ordered Sn0.75Ge0.25O2 in Pmmm by PBE => calculated min. direct gap 0.448 eV
GdTaN2 in P63/mmc by r2SCAN => cell volume per atom 12.3 Å^3/atom
ordered Sn0.5Ge0.5Si2N4 in Pm by PBE => orientationally averaged effective hole mass (harmonic average) 1.234 m0
CaSb2Zn2 in P-3m1 by r2SCAN+rVV10 => ρ 5.48 g/cm³, energy relative to the most stable decomposition products -40 meV per atom, atomisation energy per atom 2.79 eV atom⁻¹
KLuMn2O6 in Cmmm by r2SCAN => cell volume per atom 10.4 Å^3/atom
Eu2InO6Ta in P2_1/c by r2SCAN (remark: the magnetic order is undecided) => site magnetic moment (max.) 6.69 Bohr magnetons, magnetization 1.23 T, lowest energy among non-FM spin configurations, referenced to FM 1 meV per magnetic atom
AlRu2Si in P4/mmm by optB88-vdW => calculated electronic band gap 0.00 eV
Zr3CTe in Cmcm by PBEsol => formation energy -0.88 eV atom⁻¹